Computed values

ZrCdO3 in R-3, rhombohedral / hybrid DFT (HSE06) / unit cell volume (hexagonal axes): 397.8 Å³ / number of atoms in the cell: 30
AuZrF6 in Fm-3m, cubic / DFT (PBEsol) / unit cell volume: 613.7 Å³ / number of formula units Z: 4
α-PbO2-type GeO2 in Pbcn / hybrid DFT (HSE06) / unit cell volume: 109.0 Å³ / number of atoms in the cell: 12 / volume per atom: 9.080 Å³
GaMn2Si in Pmn21, orthorhombic / DFT (PBE) / unit cell volume (Z = 2): 105.2 Å³ / volume per atom: 13.15 Å³
InCuPdHf in F-43m, cubic / HSE03 / unit cell volume: 272.4 Å³ / number of formula units Z: 4
BiSnTi in Fddd, orthorhombic / DFT (r2SCAN) / unit cell volume: 1111 Å³ / number of atoms in the cell: 48 / volume per atom: 23.14 Å³
ZrFe4Hf in F-43m, cubic / DFT (LDA) (remark: doubtful) / unit cell volume: 310.1 Å³ / number of formula units Z: 4
Zn5STe4 in R3m, rhombohedral / Stillinger-Weber (force field) / unit cell volume (hexagonal axes): 795.9 Å³ / number of formula units Z: 3
Ge4HBr3·2H2O in P1, triclinic / r2SCAN+rVV10 / unit cell volume: 260.3 Å³ / number of formula units Z: 1 / volume per atom: 18.59 Å³
rock-salt AgF / PET-MAD-S 1.6 (machine-learned potential) / unit cell volume (Z = 4): 119.3 Å³
GaYBr6 in Fm-3m, cubic / LAK / unit cell volume: 1218 Å³ / number of atoms in the cell: 32
Bi2Ru3Ti2 in R3m, rhombohedral / DFT (r2SCAN) / unit cell volume (hexagonal axes, 21 atoms): 374.7 Å³
ZrLa2BaO6 in R3, rhombohedral / SevenNet-l3i5 (machine-learned potential) / unit cell volume (hexagonal axes, Z = 3): 523.5 Å³
C14H11Cl2NO in P-1, triclinic / r2SCAN+rVV10 / unit cell volume: 600.3 Å³ / number of atoms in the cell: 58 / volume per atom: 10.35 Å³
chalcopyrite AlAgS2 in I-42d, tetragonal / DFT (r2SCAN) / unit cell volume (Z = 4): 338.6 Å³
PbI2 in P31c, trigonal / DFT (PBE) / unit cell volume: 857.2 Å³ / number of atoms in the cell: 18